NdPS4 (I41/acd) by HSE06 (remark: 4f levels left out) => computed min. direct gap 3.32 eV
ZrV2Pd9 (R-3m) by r²SCAN => closest V–Pd contact distance 2.72 angstrom, shortest Pd–Pd distance 2.75 angstrom, closest Zr–Pd contact distance 2.78 angstrom
SrBi2Cu2O4Te2 (I4/mmm) by r2SCAN+rVV10 => compression modulus 44 GPa
Zr3N (P6322) by r²SCAN => density 6.52 g/cc, cohesive energy 6.50 eV atom⁻¹, electronic DOS g(EF) 0.385 per eV per atom
Ce2CuGe6 (Amm2) by r²SCAN => magnetization 0.055 T, Fermi-level spin polarization 33 %
Y2ScZnN (P4/mmm) by r²SCAN => Vzz at the Zn nucleus -0.12 ×10²¹ V/m², zinc electric field gradient (EFG) asymmetry parameter 0.00, Zn NQCC (absolute value) 0.342 MHz, frequency of the uppermost Zn NQR line 0.102 MHz, Vzz at the N nucleus -0.67 ×10²¹ V/m², nitrogen electric field gradient (EFG) asymmetry parameter 0.00
RbNaMgP2O7 (Cmc21), positive charge carriers (holes) by HSE06 + spin-orbit coupling => thermopower S with 1e+18 carriers/cm³ at room temperature 745 μV K⁻¹, thermopower S with 1e+19 carriers/cm³ at room temperature 546 μV K⁻¹, thermopower S with 1e+20 carriers/cm³ at room temperature 347 μV K⁻¹, thermopower S with 1e+21 carriers/cm³ at room temperature 141 μV K⁻¹
CuCoBrCl3 (P1) by HSE06 => maximum magnitude of the atomic-sphere moment μ(Co) 2.62 Bohr magnetons, maximum magnitude of the atomic-sphere moment μ(Cu) 0.65 Bohr magnetons, maximum magnitude of the atomic-sphere moment μ(Br) 0.12 Bohr magnetons, maximum magnitude of the atomic-sphere moment μ(Cl) 0.11 Bohr magnetons
BaGa4Al3 (P4/mmm) by r²SCAN => mean Ba Bader volume 26.3 Å³, mean Ga Bader volume 24.5 Å³, mean Al Bader volume 16.0 Å³
LaIr4Zn8 (I4/mmm) by r²SCAN => reflectivity at 450 nm 44 %, reflectivity at 550 nm 42 %, reflectivity at 633 nm 54 %, reflectivity at 650 nm 57 %
interface between Hf2Cu and β-Ga2O3(100) by r²SCAN => interface energy E_int -3.71 J/m2
Sc4IrPd2Sn (R-3m) by r²SCAN => shear modulus μ 36.5 GPa, Young's modulus 99.2 GPa, Poisson coefficient 0.36, density 7.82 g/cc, K 117 GPa, Ranganathan–Ostoja-Starzewski anisotropy index 0.26
A15 Nb3Pt, (111) face, top layer a half-occupied layer of Pt, then 3 Nb by r²SCAN => work function φ 3.86 eV
Fe3Ni4Ir (C2/m) by r2SCAN + spin-orbit coupling => magneto-crystalline anisotropy energy density K_MCA 4.50 MJ/m³, E_MCA 0.37 meV per magnetic atom, μ₀H_a 7.2 T, magnetic hardness parameter √(K/(μ₀M_s²)) 1.52, theoretical limit of the magnetic energy product (BH)_max 489 kJ/m³, μ₀M_spin 1.57 T
Y2Rh6P (Fm-3m) by r²SCAN => E_f -0.89 eV atom⁻¹
Sb6O13 (Cm), (001) face by r2SCAN+rVV10 (remark: may be polar) => surface formation energy 1.12 J/m2
MnZn6Al (P4/mmm) by r²SCAN => Drude plasma energy ħΩ_p 4.79 eV, √⟨v_F²⟩ 6.24 ×10⁵ m/s, ρλ 14.7 ×10⁻¹⁶ Ω m², smallest principal plasma frequency 4.01 eV, ħω_p (max) 5.14 eV, product of resistivity and electron mean free path along the most favourable axis 13.2 ×10⁻¹⁶ Ω m²
CaIn2 (P63/mmc) by revTPSS => magnetic moment per atom 0.00 μB/atom
Bi2ZnMnO6 (P4mm) by r2SCAN+U => Zn NQCC (absolute value) 14.9 MHz, frequency of the uppermost Zn NQR line 4.47 MHz, Vzz at the Mn nucleus 6.15 ×10²¹ V/m², manganese electric field gradient (EFG) asymmetry parameter 0.00, Mn NQCC (absolute value) 49.1 MHz, frequency of the uppermost Mn NQR line 14.7 MHz
GdCdGa (P-62m) by r²SCAN => density 8.36 g/cc, energy relative to the most stable decomposition products -15 meV/atom, cohesive energy 3.22 eV atom⁻¹, electronic DOS g(EF) 0.12 per eV per atom
TaMnNi2 (P4/mmm) by r²SCAN => Drude plasma energy ħΩ_p 4.36 eV, √⟨v_F²⟩ 4.81 ×10⁵ m/s, ρλ 13.8 ×10⁻¹⁶ Ω m², smallest principal plasma frequency 4.32 eV, ħω_p (max) 4.38 eV, product of resistivity and electron mean free path along the most favourable axis 13.6 ×10⁻¹⁶ Ω m²
Mo3In (Pm-3n) by PET-OMat-S (machine-learned potential) => E_f 0.21 eV atom⁻¹
CsGdS2 (P63/mmc), T/K = 600 by r2SCAN+rVV10 => lattice thermal conductivity κL in the a direction 2.1 W/m-K, lattice contribution to the b-axis thermal conductivity 2.1 W/m-K, κph ∥ c 1.2 W/m-K
V2O3(SeO3)2 (P21/c), S atom occupying an O lattice site, atomic position 4e: 0.06, 0.54, 0.84 by r2SCAN+rVV10 with HSE06 band edges (remark: further charges may be stable) => emission bandwidth at room temperature for electron capture by a center of charge +1 0.53 eV